crystal & symmetry & theory & conventional cell volume (Z = 1) [Å³] & volume per atom [Å³] \\
\hline
tetragonal La$_2$Ag$_4$TlCd & P4/mmm & PET-MAD-S 1.6 (machine-learned potential) & 188.2 & 23.53 \\